First-principles data

Compound & Space group & Method & Remark & Total moment μ_tot [μB per formula unit] \\
\hline
orthorhombic B4Fe3Ni & Imm2, orthorhombic & LDA & another spin order may be lower & 3.53 \\
monoclinic Co2NbZr & P21/m, monoclinic & r²SCAN & - & 0.00 \\
monoclinic Cr2PtRh6 & C2/m, monoclinic & r²SCAN & - & 0.00 \\
GdCu5In & Pnma & PBE+U & other calculations of this phase find no net moment & 7.37 \\
Ni4Mn5F18 & P321 & r2SCAN+U & - & 17.00 \\
monoclinic GdOSi & C2/m, monoclinic & r2SCANh & - & 0.00 \\
rhombohedral magnesium tin nitride & R-3m, rhombohedral & PBE & - & 0.00 \\
orthorhombic KLuTe3Zn & Cmcm, orthorhombic & r²SCAN & - & 0.00 \\
KNiSe & Pnma & r²SCAN & - & 0.00 \\
monoclinic Co2La3Sn4 & C2/m, monoclinic & r²SCAN & - & 0.00 \\
stumpflite (PtSb) & - & PBE & - & 0.00 \\
PaSe2Cl & Pm & optB86b-vdW & - & 0.00 \\
Cu6PS5Br & R3c & HSE06 & - & 0.00 \\
hexagonal Ba5BiIn5 & P-6m2, hexagonal & r²SCAN & - & 0.00 \\
cubic Mn4NbV & F-43m, cubic & r²SCAN & - & 0.00 \\
Mg3(BO3)(CO3)(OH) & P-1 & HSE06 & - & 0.00 \\
AgCd3 & Fm-3m & r²SCAN & - & 0.00 \\
rhombohedral Bi2HgTe4 & R-3m, rhombohedral & rev-vdW-DF2 & - & 0.00 \\
tetragonal monostrontium ruthenate & I4/mcm, tetragonal & LAK & - & 2.01 \\
orthorhombic cadmium manganite & Fddd, orthorhombic & HSEsol & - & 0.00 \\
trigonal CdO2Tl2 & P-3m1, trigonal & r2SCAN+rVV10 & - & 0.00 \\
cubic Ga3O12Sc5 & Ia-3d, cubic & r²SCAN & - & 0.00 \\
orthorhombic F5MnPdRb & Imma, orthorhombic & r²SCAN & - & 0.00 \\
Sr2YSbO6 & Fm-3m & r2SCANh & - & 0.00 \\